Crystal & Symmetry & Theory & Remark & Result \\
\hline
LiVMoS4 & Pmma & HSE06 & - & magnetic moment 0.00 μB per formula unit \\
RbAlGe$_{2}$O$_{6}$ & C2 & r2SCAN+rVV10 & - & total magnetic moment 0.00 μB per formula unit \\
Ge$_{3}$Se$_{2}$S & C2/m & r2SCAN+rVV10 & - & total spin moment 0.00 μB per formula unit \\
Nb$_{3}$CrMn$_{2}$Ge$_{3}$ & Amm2 & LDA & - & net magnetic moment 0.00 μB/formula unit \\
KCuTiS$_{3}$ & Cmcm & r2SCAN & - & net moment per formula unit 0.00 μB \\
Fe$_{2}$TlTe$_{3}$ & Cmcm & r2SCAN & another spin order may be lower & net magnetic moment 5.73 μB/formula unit \\
CaCu$_{3}$O$_{4}$ & Cmmm & WC & - & total magnetic moment 0.00 μB per formula unit \\
Ta$_{2}$Be$_{2}$C$_{3}$ & P6$_{3}$/mmc & r2SCAN & the magnetic order is undecided & magnetic moment per formula unit 0.68 μB \\
Heusler CrNi$_{2}$Al & - & HSE06 & another spin order may be lower & total spin moment per formula unit 5.03 μB \\
Co$_{2}$NiIn & P4/mmm & LDA & another spin order may be lower & total magnetic moment per formula unit 2.78 μB \\
LiNi$_{5}$Si$_{2}$ & P4/mmm & LDA & - & magnetic moment 0.00 μB per formula unit \\
DyCo2Si2 & I4/mmm & PBEsol & other calculations of this phase find no net moment & net moment 4.93 μB per formula unit \\
Mg$_{14}$ZnO$_{15}$ & I4/m & r2SCAN & - & total spin moment 0.00 μB/formula unit \\
CaV4O6 & P21/m & r2SCAN+U & - & net magnetic moment 0.00 μB/formula unit \\
Mg3TiSe5 & P-3m1 & r2SCAN+rVV10 & the magnetic order is undecided & magnetic moment 0.25 μB/formula unit \\
Mg$_{4}$Sn$_{2}$Te$_{3}$I$_{6}$ & P-3m1 & r2SCAN+rVV10 & - & net magnetic moment per formula unit 0.00 μB \\